When orthorhombic NiGe is calculated with optB86b-vdW, the average DOS within approximately ±0.4 eV of the Fermi level is 0.332 states/eV per atom.

When MnP-type PdSi (Pnma, no. 62) (under 3 GPa pressure) is calculated with r2SCAN meta-GGA, the average DOS within approximately ±0.2 eV of the Fermi level is 0.230 states/eV per atom, the Hill-averaged shear modulus G_H is 73.11 GPa, the Hill Young's modulus E_H is 193.1 GPa, the isotropic Poisson ratio (VRH) is 0.321, the isotropic aggregate V_P is 6.006 km/s and the polycrystalline shear wave velocity is 3.085 km/s.

We ran r2SCAN meta-GGA on ScAlCO (P6₃mc, no. 186) and found that its bulk modulus B is 185 GPa.

We ran dielectric-dependent PBE0 on the a-La₀.₇Ta₀.₃O₁.₈/Ge insulator-semiconductor interface (remark: a learned potential made the glass; this method failed its lab check) and found that its computed band-gap energy of the gate insulator is 5.670 eV.

We ran HSE06 hybrid DFT on C₁₃H₁₆N₄O₂ (P2₁2₁2, no. 18) and found that its computed smallest direct gap is 4.96 eV and its computed band gap with SOC is 4.96 eV.

When Ca4MgSi2N6 (Fddd) is calculated with r2SCAN meta-GGA, the EFG tensor eigenvalue V_zz for Mg is 5.19 ×10²¹ V/m², the Mg quadrupolar asymmetry parameter η_Q is 0.10, the unsigned quadrupole coupling constant (QCC) of Mg is 25.0 MHz, the highest nuclear quadrupole resonance frequency of magnesium is 7.48 MHz, the EFG tensor eigenvalue V_zz for Si is 2.83 ×10²¹ V/m² and the Si quadrupolar asymmetry parameter η_Q is 0.61.

When TiOF (P2/m) is calculated with r2SCAN+U, the number of 3d electrons per titanium atom in filled states is 2.1, the titanium 3d band centre (filled states only, valence band top at zero) is -3.94 eV, the number of 2p electrons per oxygen atom in filled states is 5.0, the oxygen 2p band centre (filled states only, valence band top at zero) is -5.23 eV, the number of 2p electrons per fluorine atom in filled states is 5.6 and the fluorine 2p band centre (filled states only, valence band top at zero) is -6.72 eV.

We ran DFT (PBEsol) on LaV2Si2C (P4/mmm) (+2.4% shear strain between [100] and [001]) and found that its average DOS within approximately ±0.2 eV of the Fermi level is 0.613 states/eV per atom, its E_strain is 3.136 meV/atom and its σ_shear is 2.755 GPa.

When CaCo₂BP (I4mm, no. 107) is calculated with r2SCAN meta-GGA, the bulk modulus B is 105 GPa.

We ran r2SCAN+U on lithium gallium uranium bromide (LiGaUBr₆) (P-31c, no. 163) and found that its number of 4s electrons per gallium atom in filled states is 1.9, its gallium 4s band centre (filled states only, valence band top at zero) is -2.96 eV, its number of 4p electrons per gallium atom in filled states is 0.8, its number of 6d electrons per uranium atom in filled states is 2.2, its number of 5f electrons per uranium atom in filled states is 2.8 and its uranium 5f band centre (filled states only, valence band top at zero) is -1.00 eV.

We ran r2SCAN+rVV10 on barium europium mercury telluride (BaEuHgTe₃) (Cmcm, no. 63) and found that its occupied Hg 5d band centre relative to E_F is -8.27 eV, its number of 5s electrons per tellurium atom in filled states is 1.8, its occupied Te 5s band centre relative to E_F is -11.75 eV, its number of 5p electrons per tellurium atom in filled states is 4.9 and its occupied Te 5p band centre relative to E_F is -3.00 eV.

When conduction electrons in I-Cu₂WS₄ (I-42m, no. 121) is calculated with r2SCAN+SOC, the (S²σ/τ)_max at T = 300 K is 7.7 ×10¹⁰ W/(m K² s), the (S²σ/τ)_max at T = 600 K is 20 ×10¹⁰ W/(m K² s) and the (S²σ/τ)_max at T = 900 K is 25 ×10¹⁰ W/(m K² s).

We ran r2SCAN+rVV10 on Na₂BaSiS₄ (I-42m, no. 121) and found that its effective mass of electrons in the (001) plane is 0.55 m_0 and its c-axis electron effective mass is 0.40 m_0.

We ran r2SCAN+U shifted to the HSE06 gap on lithium manganese tantalum oxide (Li₃MnTaO₆) (C2, no. 5) and found that its zero-frequency electronic refractive index is 2.08, its electronic dielectric constant is 4.31, its refractive index n (λ = 589 nm) is 2.14, its long-wavelength refractive-index anisotropy is 0.092, its birefringence value (Δn) at λ = 589 nm is 0.109 and its Abbe number (ν_d) is 21.

When sodium thallium gallium iodide (NaTl₂GaI₄) (P2/m, no. 10) is calculated with r2SCAN+rVV10, the energy separation between the two highest valence bands is 1.47 eV.

We ran rVV10 on SnGe₃S₄ (Pm, no. 6) ((001) biaxial strain, ε = +2.4%) and found that its lowest optical phonon frequency at Γ (imaginary shown as negative) is 42.28 cm-1.

When CrXeF₆ (P2₁/c, no. 14) is calculated with r2SCAN+U+rVV10, the effective hole mass along a direction 3° from the a axis is 25 m_0.

When Pd₃TeO₆ (R-3, no. 148) is calculated with HSE06 hybrid DFT, the computed smallest direct gap is 0.79 eV.

When magnesium tin selenide (Mg₂SnSe₄) (Pnma, no. 62) is calculated with r2SCAN meta-GGA, the largest principal value of the r2SCAN BTE lattice thermal conductivity tensor at 300 K is 2.39 W/m-K.

When calcium molybdenum oxide (Ca₃MoO₆) (P2₁/c, no. 14) (temp. 300 K) is calculated with r2SCAN meta-GGA, the wavenumber below which vibrational modes carry 50% of the heat current is 66 cm-1 and the wavenumber below which vibrational modes carry 90% of the heat current is 293 cm-1.

When Sn2WF8 (C2/m) is calculated with r2SCAN+U+rVV10, the dE_g/dP is -103 meV/GPa, the computed volumetric deformation potential of the energy gap is 2.14 eV, the computed hydrostatic deformation potential of the lowest direct gap (dE/d ln V) is 2.14 eV, the normalized volume derivative of the magnetic moment, (V/M)(dM/dV) is 0.01 and the bulk modulus −V(∂P/∂V) is 20.8 GPa.

We ran DFT-LDA on CsRb₂K₃TeS₂Se₃ (P1, no. 1) (remark: doubtful: it includes the strain energy of another functional's geometry) and found that its alloy formation enthalpy from the R3 parent compounds Rb₃K₃TeS₂Se₃ and Cs₃K₃TeS₂Se₃ is 1.681 meV/atom.

When ZrSe2S (P21/m) is calculated with r2SCAN+SOC, the valence-band spin-splitting energy is 0.00 meV, the spin-splitting coefficient α_VB is 0.00 eV Å, the conduction-band spin splitting Δ_c is 0.00 meV and the k-linear conduction-band spin-splitting coefficient is 0.00 eV Å.

When Sn₂SiGe₂ (R3m, no. 160) (under 2 GPa pressure) is calculated with r2SCAN meta-GGA (remark: without LO-TO splitting), the highest optical phonon frequency at Γ is 379 cm-1.